According to r2SCAN+U, CaNiPtO₄ (calcium nickel platinum oxide) [Imma] (remark: has imaginary modes) has a phonon ω_min (imaginary modes negative) of -44 cm^-1, a highest phonon frequency ω_max of 672 cm^-1 and a maximum longitudinal phonon frequency at the Gamma point of 672 cm^-1. According to r2SCAN+rVV10, SnTe2 [Pbca] (remark: has imaginary modes) has a phonon ω_min (imaginary modes negative) of -13 cm^-1. At the r2SCAN+rVV10 level, WMo₂Se₄S₂ [P3m1] (remark: has imaginary modes) shows a phonon ω_min (imaginary modes negative) of -10 cm^-1 and a highest phonon frequency ω_max of 425 cm^-1. According to r2SCAN, BaSn₂O₃ (barium tin oxide) [Imma] (remark: has imaginary modes) has a phonon ω_min (imaginary modes negative) of -93 cm^-1, a highest phonon frequency ω_max of 677 cm^-1 and a maximum longitudinal phonon frequency at the Gamma point of 677 cm^-1. According to r2SCAN, cubic CsPbF3 [Pm-3m] (remark: has imaginary modes) has a phonon ω_min (imaginary modes negative) of -68 cm^-1, a highest phonon frequency ω_max of 431 cm^-1 and a maximum longitudinal phonon frequency at the Gamma point of 350 cm^-1. At the r2SCAN level, SrBi2Ta2O9 [Aea2] (remark: has imaginary modes) shows a phonon ω_min (imaginary modes negative) of -66 cm^-1 and a highest phonon frequency ω_max of 937 cm^-1. According to r2SCAN, AgPtCl2F4 [C2/m] (remark: has imaginary modes) has a phonon ω_min (imaginary modes negative) of -20 cm^-1. At the r2SCAN level, TaNb₂O₇F [Cmmm] (remark: has imaginary modes) shows a phonon ω_min (imaginary modes negative) of -227 cm^-1, a highest phonon frequency ω_max of 994 cm^-1 and a maximum longitudinal phonon frequency at the Gamma point of 958 cm^-1.